Computed values

Formula & Symmetry & Case & Method & Remark & Result \\
\hline
monoclinic CeCs$_3$Sb$_2$Te$_6$ & C2/m & - & r2SCAN+rVV10 & - & electron effective mass along a direction 2° from [100] 2.7 m_e; effective electron mass in the b direction 2.9 m_e; effective electron mass at 2° to the ab-plane normal 34 m_e \\
orthorhombic ZnAsF$_7$ & Imma & negative charge carriers (e⁻) & r2SCAN + spin-orbit coupling & - & highest power factor normalised by the relaxation time at 300 K 3.5 ×10¹⁰ W/(m K² s); highest power factor normalised by the relaxation time at 600 K 9.6 ×10¹⁰ W/(m K² s); highest power factor normalised by the relaxation time at 900 K 17 ×10¹⁰ W/(m K² s) \\
orthorhombic WTiZr & Imma & - & PET-OMat-S (machine-learned potential) & - & lowest zone-center optical phonon frequency (negative if imaginary) 85.73 1/cm \\
orthorhombic BiAsSe & Pnma & - & DFT (r2SCAN) & - & calculated bandgap 0.00 eV \\
LiH2PO3 & Pna21 & at 300 K & DFT (r2SCAN) & - & wavenumber below which modes carry 90% of the heat in a polycrystal with 100 nm grains 192 1/cm \\
crystalline MoNbC2 on amorphous ZrO2 with 4.5 O/nm² between them & - & - & r2SCAN with HSE06 band edges & a learned potential made the glass; doubtful & E$_F$ − E$_v$ at the interface 3.96 eV \\
YSc3Te6 & P21/m & - & r2SCAN+rVV10 & - & E$_{hull}$ 42 meV/atom; cohesive energy per atom 4.66 eV/atom; calculated density 5.67 g cm⁻³; formation energy per atom including spin-orbit coupling -1.452 eV/atom \\
Nb3MnGa2C2 & P3m1 & - & DFT (r2SCAN) & - & unscreened Drude plasma energy 3.35 eV; smallest eigenvalue of the unscreened plasma frequency tensor 2.02 eV; lowest plasmon excitation energy 19.70 eV; solar absorptance α$_s$ (opaque) 46 %; T$_{vis}$ of a 10 nm film 23 %; bandwidth of hyperbolic dispersion 0.00 eV \\
diamond(110)–Hf interface & - & - & r2SCAN with HSE06 band edges & this method failed its lab check & E$_c$ − E$_F$ at the interface 4.19 eV; E$_F$ − E$_v$ at the interface 1.11 eV \\
monoclinic Sn$_2$Cd$_2$Sb$_3$As & C2 & (110) surface, Cd termination above Sb & r2SCAN+rVV10 & - & workfunction 3.48 eV \\
rhombohedral ordered SnS$_{0.6}$Se$_{0.4}$ & R$\bar{3}$m & - & DFT (r2SCAN) & - & lowest zone-center optical phonon frequency (negative if imaginary) -69.40 1/cm \\
tetragonal Cu$_2$USi$_2$ & I4/mmm & (101) surface, Cu termination above Si & DFT (r2SCAN) & - & workfunction 4.68 eV \\
tetragonal Ru$_7$Ca$_2$B$_8$ & P4$_2$/m & - & DFT (r2SCAN) & - & electronic density of states at the Fermi level N(E$_F$) 0.29 per eV per atom \\
Tl3Cu2PdBr8 & P-3m1 & - & r2SCAN+rVV10 & - & absolute value of the spin moment μ$_S$ at the Pd site (SOC included) 0.39 μB; total spin moment M$_{spin}$ with spin–orbit coupling (SOC) 0.78 μB per formula unit \\
rhombohedral BiCsS$_2$ & R3m & - & DFT-PBEsol & - & elastic constant C$_{13}$ 25.92 GPa; elastic constant C$_{33}$ 76.41 GPa; elastic constant C$_{44}$ 21.16 GPa; Poisson's ratio ν$_H$ in the Hill approximation 0.279; polycrystalline longitudinal sound velocity 3.457 km s⁻¹; polycrystalline transverse sound velocity 1.913 km s⁻¹ \\
orthorhombic MoYC$_2$ & Pnma & - & r2SCAN+DMFT at 600 K with a fixed double counting & - & percentage of magnetic-ion-derived states at the poorer edge of the DMFT gap E$_g$, reported as 0 if E$_g$ is zero or set by a wide band 0.00 % \\
triclinic Co(VO)$_2$(PO$_4$)$_2$·4H$_2$O & P$\bar{1}$ & at 300 K & r2SCAN+U & - & lattice thermal conductivity κ$_L$ for 100 nm grains 2.9 W/mK; constant-volume heat capacity 2.41 MJ/(m³ K) \\
trigonal ordered MoTe$_{1.5}$S$_{0.5}$ & P3m1 & - & r2SCAN+rVV10 & - & E$_{hull}$ 52 meV/atom; cohesive energy per atom 4.19 eV/atom; calculated density 7.15 g cm⁻³; formation energy per atom including spin-orbit coupling -0.418 eV/atom \\
triclinic MnO$_5$S & P$\bar{1}$ & - & r2SCAN+U & - & electron effective mass for density of states calculations 4.3 m_e; conduction band effective density of states N$_c$ at 300 K 2.2e+20 per cm³; splitting between the lowest CB and the next like-spin CB 0.60 eV; m$_h$* 1.2 m_e; m$_h$* (DOS) 6.9 m_e; N$_V$ (300 K) 4.6e+20 per cm³ \\
tetragonal Sn$_2$AgSc & P4/mmm & - & DFT (r2SCAN) & - & principal EFG component V$_{zz}$ at the Sc site -0.17 ×10²¹ V/m²; asymmetry parameter of the electric field gradient at Sc 0.00; absolute value of the nuclear quadrupole coupling constant of scandium 0.922 MHz; max. NQR freq. (Sc) 0.198 MHz; principal EFG component V$_{zz}$ at the Ag site 1.75 ×10²¹ V/m²; asymmetry parameter of the electric field gradient at Ag 0.00 \\
cubic BiAg$_3$O$_4$ & P$\bar{4}$3n & - & DFT (r2SCAN) & - & average Bader volume of Ag 16.5 Å^3; average Bader volume of Bi 18.0 Å^3; average Bader volume of O 11.9 Å^3 \\
orthorhombic Co$_2$Sr$_3$O$_5$Cl$_2$ & Imm2 & - & hybrid DFT (HSE06) & - & high-frequency relative permittivity 4.65; n 2.16; n$_{max}$ − n$_{min}$ 0.298; reflectance R (hν < E$_g$) 0.134; high-frequency polarizability α$_∞$ 24.1 Å³ per formula unit \\
monoclinic ScSr$_2$F$_7$ & P2$_1$/c & at 300 K & DFT (r2SCAN) & - & phonon thermal conductivity (κ$_{ph}$) 1.7 W/mK; κ$_{lat}$ without phonon-isotope scattering 1.7 W/mK; lattice thermal conductivity κ$_L$ for 100 nm grains 1.5 W/mK; thermal diffusivity due to phonons 0.66 mm²/s; constant-volume heat capacity 2.65 MJ/(m³ K); heat-capacity-weighted anharmonic linewidth (% of frequency) 4.5 \\
cubic PdRb$_2$F$_6$ & Fm$\bar{3}$m & - & DFT (r2SCAN) & - & shear modulus μ 10 GPa; Young's modulus of elasticity 25 GPa \\
ZrO2 & Pca21 & Cu on Zr's site & hybrid DFT (HSE06) & further charges may be stable & (1+/3+) CTL above the VBM 0.98 eV; (1-/1+) CTL above the VBM 1.29 eV; (1-/1+) CTL below the CBM 4.22 eV; (2-/1-) CTL above the VBM 1.36 eV; (2-/1-) CTL below the CBM 4.15 eV \\
triclinic CuK$_4$P$_2$S$_8$ & P$\bar{1}$ & - & r2SCAN+rVV10 & - & electron effective mass for density of states calculations 10 m_e; conduction band effective density of states N$_c$ at 300 K 8.2e+20 per cm³; splitting between the lowest CB and the next like-spin CB 1.72 eV; m$_h$* 32 m_e; m$_h$* (DOS) 11 m_e; N$_V$ (300 K) 9.3e+20 per cm³ \\
orthorhombic Ga$_3$PtNb$_{12}$ & Pmmm & - & DFT (r2SCAN) & - & Nb-4d N(E$_F$) per eV per Nb atom 1.27; Pt-5d N(E$_F$) per eV per Pt atom 0.37; Ga-4s N(E$_F$) per eV per Ga atom 0.041; Ga-4p N(E$_F$) per eV per Ga atom 0.32 \\
WO2F2 & Pmc21 & - & r2SCAN and r2SCAN+rVV10 & signs depend on the cell's orientation & ionic contribution to the clamped EO tensor element r$_{33}$ 19.5 pm/V; ionic contribution to the clamped EO tensor element r$_{13}$ 1.96 pm/V; ionic contribution to the clamped EO tensor element r$_{23}$ 0.91 pm/V; ionic contribution to the clamped EO tensor element r$_{42}$ 0.81 pm/V; ionic contribution to the clamped EO tensor element r$_{51}$ 0.19 pm/V \\
monoclinic TaAs$_2$ (tantalum diarsenide) & C2/m & - & r2SCAN + spin-orbit coupling & The undoped crystal's own electrons and holes change the coefficient by 10 μV/K or more up to 10²⁰ per cm³ at 300 K, up to 10²⁰ at 600 K and up to 10²¹ at 900 K, and the second set's often at heavier doping and lower temperature too. Those values, of which some even have their sign reversed, hang on the overlap, and on giving electrons and holes the same relaxation time. r2SCAN can close a real gap. HSE06 gives these bands no gap & thermoelectric power of the undoped crystal along its least conducting principal axis at 300 K 34 μV K⁻¹; thermoelectric power of the undoped crystal along its least conducting principal axis at 600 K 25 μV K⁻¹; thermoelectric power of the undoped crystal along its least conducting principal axis at 900 K 19 μV K⁻¹ \\
tetragonal B$_2$NP & I$\bar{4}$2d & -1% uniaxial strain along [100] & M06-SX & - & calculated bandgap 3.29 eV \\
CuAl2-type In$_2$Ag & - & at 2 GPa & hybrid DFT (HSE06) & - & density of states N(E) averaged over approximately E$_F$ ± 0.2 eV 0.311 states/eV per atom \\
monoclinic Nb$_2$O$_5$(111)/monoclinic Zn$_3$Mo$_2$O$_9$(10$\bar{2}$) & - & - & r2SCAN+rVV10 & - & ideal work of separation 0.69 J/m2; minimum interfacial distance 1.97 Å; interfacial dipole -0.35 eV \\